r2SCAN meta-GGA predicts that Ti$_2$NaSbO$_6$ (R3) has a conventional cell volume (hexagonal axes) of 355.2 Å³ and a number of atoms in the cell of 30.

HSE06 hybrid DFT predicts that GaCo$_5$BC (Imm2) (remark: doubtful: it relaxed to a cell whose proportions differ from the given one's by over 8%) has a conventional cell volume (Z = 2) of 162.2 Å³ and a volume per atom of 10.14 Å³.

r2SCANh gives Nb$_3$ScO$_6$ (R$\bar{3}$) a conventional cell volume (hexagonal axes) of 816.0 Å³, a number of formula units Z of 6 and a volume per atom of 13.60 Å³.

HSE06 hybrid DFT gives RhSn5U (P4/mmm) a conventional cell volume (Z = 1) of 164.2 Å³ and a volume per atom of 23.46 Å³.

r2SCAN meta-GGA predicts that NiLa$_2$SiS$_6$ (P4/mmm) has a conventional cell volume (Z = 1) of 192.4 Å³.

HSE06 hybrid DFT gives CaKClBr$_2$ (Cmcm) a conventional cell volume (Z = 4) of 628.4 Å³ and a volume per atom of 31.42 Å³.

DFT (PBEsol) gives Rb4TeSSe4 (Cm) a conventional cell volume of 660.9 Å³, a number of formula units Z of 2 and a volume per atom of 33.04 Å³.

r2SCAN meta-GGA predicts that Li$_3$Pt$_4$Mn (Pmmm) has a conventional cell volume of 110.6 Å³ and a number of atoms in the cell of 8.

MACE-MPA-0 (machine-learned potential) gives Ru$_2$Ba$_3$O$_7$ (I4/mmm) a conventional cell volume (24 atoms) of 357.6 Å³.

MEAM (force field) predicts that PdNi3 (P21/m) has a conventional cell volume (8 atoms) of 96.39 Å³.

HSE06 hybrid DFT gives LiInF4 (Pbcn) a conventional cell volume (Z = 4) of 282.5 Å³.

OFR2 gives CuNi$_2$Ti (P4/mmm) a conventional cell volume of 47.55 Å³ and a number of atoms in the cell of 4.

r2SCAN meta-GGA predicts that Li2GeP2 (Fdd2) has a conventional cell volume (Z = 8) of 733.2 Å³.

r2SCAN meta-GGA gives Zn$_2$Pd$_4$Mg$_3$ (P$\bar{3}$m1) a conventional cell volume of 136.8 Å³ and a number of atoms in the cell of 9.

PET-OMat-S (machine-learned potential) gives ZrSi (Cmcm) a conventional cell volume of 166.3 Å³ and a number of atoms in the cell of 8.

r2SCAN meta-GGA gives ZrBaSe$_2$ (P6$_3$/mmc) a conventional cell volume (8 atoms) of 210.1 Å³.

DFT (PBE) gives Ti$_3$CN$_2$ (P$\bar{3}$m1) a conventional cell volume of 58.65 Å³ and a number of atoms in the cell of 6.

DFT (PBEsol) gives InAu$_2$Sc (Fm$\bar{3}$m) a conventional cell volume (16 atoms) of 298.9 Å³ and a volume per atom of 18.68 Å³.

DFT (PBEsol) gives Ta4Mo3 (R3m) a conventional cell volume (hexagonal axes) of 346.9 Å³ and a number of atoms in the cell of 21.

HSE06 hybrid DFT predicts that Li$_4$SO$_3$H$_4$ (Pm) has a conventional cell volume (Z = 1) of 115.2 Å³.

DFT (PBE) gives aurostibite (AuSb$_2$) a conventional cell volume (Z = 4) of 311.8 Å³.

r2SCAN+rVV10 predicts that C$_{34}$H$_{16}$ (P2$_1$/c) has a conventional cell volume of 895.0 Å³ and a number of formula units Z of 2.

AM05 predicts that PbCdSn2Te4 (I4/mmm) has a conventional cell volume (16 atoms) of 498.7 Å³.

r2SCAN meta-GGA gives GeC (R$\bar{3}$m) a conventional cell volume (hexagonal axes) of 148.0 Å³ and a number of atoms in the cell of 12.